DFT results

Task: estimate the r2SCAN+rVV10 result for Cs2LiZrBr6 (space group R-3m).
Answer: maximum spin moment within an atomic sphere 0.60 μ_B

Task: estimate the r2SCAN+U result for BaLaCrO4 (space group I4mm).
Answer: maximum spin moment within an atomic sphere 2.37 μ_B

Q: What does r2SCAN meta-GGA give for LaMnGe2 (space group Cmcm)?
A: The maximum spin moment within an atomic sphere is 3.71 μ_B.

Q: What does r2SCAN meta-GGA give for NbFe2B2 (space group I4/mmm)?
A: The maximum spin moment within an atomic sphere is 2.15 μ_B.

Q: What does r2SCAN+U give for MnIn2TeO8 (space group Cmmm)?
A: The maximum spin moment within an atomic sphere is 2.64 μ_B.

Q: What does r2SCAN meta-GGA give for CrPaO5 (space group C2)?
A: The maximum spin moment within an atomic sphere is 0.89 μ_B and the ΔE (lowest non-altermagnetic order minus lowest altermagnetic order) is -16 meV per magnetic atom.

Q: What does r2SCAN meta-GGA give for HfCo2RuB (space group P4/mmm)?
A: The maximum spin moment within an atomic sphere is 0.92 μ_B.

Task: estimate the r2SCAN+rVV10 result for Ta2VSe6 (space group C2/m).
Answer: maximum spin moment within an atomic sphere 1.94 μ_B

Task: estimate the r2SCAN+U result for BaSrNbWO6 (space group F-43m).
Answer: maximum spin moment within an atomic sphere 1.29 μ_B

Q: What does r2SCAN meta-GGA give for SrN (space group C2/m)?
A: The maximum spin moment within an atomic sphere is 0.25 μ_B.

Q: What does r2SCAN meta-GGA give for GdCd4O(BO3)3 (space group Cm)?
A: The maximum spin moment within an atomic sphere is 6.84 μ_B.

Task: estimate the r2SCAN meta-GGA result for TiMnPt6 (space group P63/mmc).
Answer: maximum spin moment within an atomic sphere 4.16 μ_B

Task: estimate the r2SCAN+U result for Pb2MnO4 (space group P-421c).
Answer: maximum spin moment within an atomic sphere 2.61 μ_B and ΔE (lowest non-altermagnetic order minus lowest altermagnetic order) -0.8 meV per magnetic atom

Task: estimate the r2SCAN+rVV10 result for Zr2NbTe4 (space group C2/m).
Answer: maximum spin moment within an atomic sphere 1.28 μ_B

Task: estimate the r2SCAN meta-GGA result for CrCoSi (space group Pnma).
Answer: maximum spin moment within an atomic sphere 2.72 μ_B and ΔE (lowest non-altermagnetic order minus lowest altermagnetic order) -141 meV per magnetic atom

Task: estimate the r2SCAN meta-GGA result for ZrTiCo2Ir2Zn2 (space group P-4m2).
Answer: maximum spin moment within an atomic sphere 1.25 μ_B and ΔE (lowest non-altermagnetic order minus lowest altermagnetic order) -9.7 meV per magnetic atom

Q: What does r2SCAN meta-GGA give for C15 Laves phase CeMg2 (space group Fd-3m)?
A: The maximum spin moment within an atomic sphere is 1.18 μ_B.

Q: What does r2SCAN meta-GGA give for EuTa2O6 (space group P4/mmm)?
A: The maximum spin moment within an atomic sphere is 6.66 μ_B.

Task: estimate the r2SCAN meta-GGA result for VCo4Al5 (space group P4/mmm).
Answer: maximum spin moment within an atomic sphere 1.60 μ_B

Q: What does r2SCAN meta-GGA give for LuFe5P3 (space group Pnma)?
A: The maximum spin moment within an atomic sphere is 2.88 μ_B, the splitting between spin-up and spin-down bands averaged over the top 1 eV of filled states is 0.023 eV, the mean spin splitting ⟨ΔEs⟩ of the empty bands (lowest 1 eV) is 0.015 eV, the maximum current spin polarization is 9 % and the ΔE (lowest non-altermagnetic order minus lowest altermagnetic order) is 11 meV per magnetic atom.

Q: What does r2SCAN meta-GGA give for CoAu5Zn6 (space group C2/m)?
A: The maximum spin moment within an atomic sphere is 1.77 μ_B.

Q: What does r2SCAN meta-GGA give for Hf6Fe5Ni (space group Immm)?
A: The maximum spin moment within an atomic sphere is 1.26 μ_B.

Task: estimate the r2SCAN+rVV10 result for NaCeTe2 (space group R-3m).
Answer: maximum spin moment within an atomic sphere 1.04 μ_B

Q: What does r2SCAN+rVV10 give for CrTeS4 (space group P2/m)?
A: The maximum spin moment within an atomic sphere is 2.54 μ_B.

Task: estimate the r2SCAN meta-GGA result for BaNb(PO4)2 (space group C2/m).
Answer: maximum spin moment within an atomic sphere 0.46 μ_B

Task: estimate the r2SCAN meta-GGA result for V2Pt9Zn (space group P4/mmm).
Answer: maximum spin moment within an atomic sphere 1.39 μ_B

Task: estimate the r2SCAN meta-GGA result for W2Co (space group I4/mcm).
Answer: maximum spin moment within an atomic sphere 0.47 μ_B

Task: estimate the r2SCAN meta-GGA result for TiVZn2 (space group P4/mmm).
Answer: maximum spin moment within an atomic sphere 1.60 μ_B

Q: What does r2SCAN meta-GGA give for SrAl3AmO7 (space group Cmm2)?
A: The maximum spin moment within an atomic sphere is 5.43 μ_B and the ΔE (lowest non-altermagnetic order minus lowest altermagnetic order) is -0.3 meV per magnetic atom.

Q: What does r2SCAN meta-GGA give for Y5Fe2Zn (space group I4/mcm)?
A: The maximum spin moment within an atomic sphere is 2.55 μ_B and the ΔE (lowest non-altermagnetic order minus lowest altermagnetic order) is -94 meV per magnetic atom.

Q: What does r2SCAN+rVV10 give for Ni2VSe4 (space group P-42m)?
A: The maximum spin moment within an atomic sphere is 0.95 μ_B.

Q: What does r2SCAN+rVV10 give for EuHgSnS4 (space group Ama2)?
A: The maximum spin moment within an atomic sphere is 6.81 μ_B and the ΔE (lowest non-altermagnetic order minus lowest altermagnetic order) is -0.4 meV per magnetic atom.